Formula & Space group & Theory & Result \\
\hline
ZnEuSi & P6_3/mmc & r2SCAN & magnetic polarization J 1.24 T; Fermi-level spin polarization 93 % \\
MgCu6OF11 & P1 & r2SCAN & magnetic polarization J 0.25 T; Fermi-level spin polarization -100 % \\
GaPt6Ni2 & C2/m & r2SCAN & magnetic polarization J 0.24 T; Fermi-level spin polarization -26 % \\
IrCo8Zr3 & R3m & r2SCAN & magnetic polarization J 0.78 T; Fermi-level spin polarization -37 % \\
NpLiF6 & Fm-3m & r2SCAN & magnetic polarization J 0.17 T \\
OsBiPbO6 & P-31c & r2SCAN & magnetic polarization J 0.086 T; Fermi-level spin polarization 100 % \\
Ti5AuSn3 & Ima2 & r2SCAN & magnetic polarization J 0.023 T; Fermi-level spin polarization 1 % \\
Mn2RbCs3Cl9 & P-3m1 & r2SCAN+U+rVV10 & magnetic polarization J 0.23 T; Fermi-level spin polarization 100 % \\